Computed values

- yttrium ruthenium iridium phosphide (YRuIrP2) (space group #119): r²SCAN permittivity at 633 nm (ε1) 0.13, permittivity at 633 nm (ε2) 19
- La4Ag3Au intermetallic (space group #25): r²SCAN permittivity at 633 nm (ε1) -9.1, permittivity at 633 nm (ε2) 10
- Zr5Sb3Se (space group #193): r²SCAN permittivity at 633 nm (ε1) -4.5, permittivity at 633 nm (ε2) 15
- titanium copper silicide (Ti4CuSi4) (space group #12): r²SCAN permittivity at 633 nm (ε1) 1.6, permittivity at 633 nm (ε2) 20
- lanthanum zirconium tantalum nitride (La3Zr2TaN6) (space group #12): r²SCAN permittivity at 633 nm (ε1) -4.5, permittivity at 633 nm (ε2) 2.9
- MgZrAu6 intermetallic (space group #12): r²SCAN permittivity at 633 nm (ε1) -4.0, permittivity at 633 nm (ε2) 21
- Sc6As3SeS2 (space group #12): r²SCAN permittivity at 633 nm (ε1) 5.5, permittivity at 633 nm (ε2) 5.2
- CaPtGa4 (space group Cmcm): r²SCAN permittivity at 633 nm (ε1) -9.9, permittivity at 633 nm (ε2) 22